With r2SCAN, we obtain for Al2Zn4Sr3 (space group C2/m) a reflectance (450 nm) of 55 %, a reflectance (550 nm) of 64 %, a reflectance (633 nm) of 65 % and a reflectance (650 nm) of 65 %.
With r²SCAN+rVV10 with HSE06 band edges, we obtain for a Sb(i) center in AlIn3Sb4 (space group P-43m) (Δμ at the growth limit of lowest defect ΔHf) a formation energy with Fermi level in mid gap of 2.70 eV.
Calculations on TmNi2Ge2 (space group I4/mmm) with r2SCAN yield a unscreened plasma energy of free electrons of 5.06 eV, a least unscreened plasma energy over polarisations of 4.54 eV, a sunlight absorbed by an opaque piece of 44 %, a daylight through a 10 nm film of 41 % and a mean interband ε2 from 800 to 2500 nm of 24.
Calculations on AsSI (space group P3m1) (fixed SbSI cell) with r²SCAN0 yield a theoretical smallest direct gap of 2.943 eV.
With r²SCAN+rVV10, we obtain for amorphous Si0.586C0.241N0.172:H (13 at.% H, ρ = 2.253 g/cm³) (remark: a learned potential made the glass) a Cahill-Pohl minimum thermal conductivity at 300 K of 1.3 W/(m K), a Cahill-Pohl minimum thermal conductivity at high temperature of 1.8 W/(m K), a longitudinal speed of sound of 8.27 km/s and a transverse speed of sound of 5.11 km/s.
With r²SCAN shifted to the HSE06 gap, we obtain for PdCuF5 (space group Immm) a refractive index at long wavelengths of 3.08, an electronic permittivity of 9.46, a birefringence at long wavelengths of 2.479, a birefringence at 589 nm of 0.999, an onset of direct absorption at 1 per μm of 1.75 eV and a theoretical onset above band gap of 0.34 eV.
With r²SCAN+U, we obtain for Fe6MnBa7F34 (space group C2/m) a gap slope with pressure of -65.0 meV/GPa, a theoretical gap slope with log volume of 3.69 eV, a theoretical least direct gap slope with log volume of 3.12 eV, a log moment slope with log volume of 0.02 and a hydrostatic bulk modulus of 56.8 GPa.
With r²SCAN+U, we obtain for CrTi3V2P6O24 (space group R3) an electron density of states mass of 16 m_e, an effective density of conduction states at 300 K of 1.5e+21 per cm³, a distance to the next conduction band of its spin of 0.12 eV, a distance to the conduction bottom of the other spin of 0.09 eV, a hole density of states mass of 14 m_e and an effective density of valence states at 300 K of 1.3e+21 per cm³.
With PBEsol, we obtain for β-SrCN2 a hole mass (harmonic mean over directions) of 0.859 m_e.
Calculations on Tl3SbTe3 (space group P213) with r²SCAN+rVV10 yield a net magnetic moment of 0.0 μB per atom.
Calculations on V4N (space group Pm-3m) (ε_biax = +1% in the (110) plane) with PBEsol+DMFT yield a largest lasting moment of a d shell in the paramagnet of 0.434 μB, a largest instantaneous moment of a d shell of 2.009 μB and a mass enhancement of the quasiparticles of 1.402.
Calculations on SnLi2F6 (space group R3) with HSEsol yield a volume of 12 Å³ per atom.